{"formula": "cubic Li3AlN2 (lithium aluminum nitride)", "sg": "Ia-3", "case": "Li on the Al site", "xc": "r2SCAN with HSE06 band edges", "emission linewidth at 300 K for electron capture by the -1 charge state [eV]": 0.53}
{"formula": "orthorhombic CuGeNO", "sg": "Pmc2_1", "xc": "r²SCAN", "wavenumber of the most intense Raman band [1/cm]": 444, "Raman peak area percent (strongest line)": 24, "scattering efficiency of the strongest Raman line [×10⁻⁹ per cm per sr]": 190, "spectrally integrated Raman efficiency (all bands) [×10⁻⁹ per cm per sr]": 790, "⟨ε_∞⟩": 5.14}
{"formula": "triclinic C6H5O4N3", "sg": "P-1", "case": "(10-1) facet", "xc": "r2SCAN+rVV10", "specific surface energy [J/m^2]": 0.16}
{"formula": "tetragonal CoPt8", "sg": "I4/mmm", "case": "at 10 gigapascals", "xc": "PET-OMat-S (machine-learned potential)", "frequency of the lowest Γ-point optical mode (negative values denote imaginary frequencies) [1/cm]": 95.48}
{"formula": "tetragonal Ni2Np7O16", "sg": "I4_1/amd", "xc": "r2SCAN+U", "largest site-resolved magnetic moment [μ_B]": 2.70, "saturation magnetization [T]": 0.76, "E(lowest non-FM order) − E(FM) [meV per magnetic atom]": 4}
{"formula": "triclinic BLaN2", "sg": "P-1", "case": "(001) facet, LaN termination above N, from the bulk band edges", "xc": "HSE06", "surface ionization potential (IP) [eV]": 3.40}
{"formula": "cubic BiHoNi", "sg": "F-43m", "case": "T = 600 K", "xc": "r²SCAN", "lattice contribution to the thermal conductivity [W/(m K)]": 5.3, "lattice thermal conductivity κ_pure of isotopically pure material [W/(m K)]": 5.3, "lattice thermal conductivity including grain-boundary scattering (100 nm grains) [W/(m K)]": 4.0, "lattice heat diffusivity [mm²/s]": 2.8, "heat capacity at constant volume (C_v) [MJ/(m³ K)]": 1.87, "anharmonic linewidth/frequency (heat-capacity-weighted, %)": 1.9}
{"formula": "Cu3ZrTe4", "sg": "P-43m", "xc": "r2SCAN+rVV10", "real part of the relative permittivity at 633 nm": 9.3, "dielectric loss factor ε″ at 633 nm wavelength": 0.62}
{"formula": "rhombohedral Li2MnO6W", "sg": "R3", "xc": "HSE06", "calculated band gap E_g [eV]": 2.71}
{"formula": "LiGaSiO4", "sg": "Pna21", "xc": "r²SCAN", "E_above_hull [meV atom⁻¹]": 25, "cohesive energy [eV/atom]": 5.49, "ρ [g cm⁻³]": 3.37}
{"formula": "T2-phase B2GeTa5", "xc": "r²SCAN", "ρ [g cm⁻³]": 14.64, "energy above the convex hull of competing phases [meV atom⁻¹]": -45, "cohesive energy [eV/atom]": 7.66, "DOS(E_F) [per eV per atom]": 0.30}
{"formula": "C49-TiSi2 on F-terminated diamond(111)", "xc": "r²SCAN", "interface energy E_int [J/m^2]": -4.15}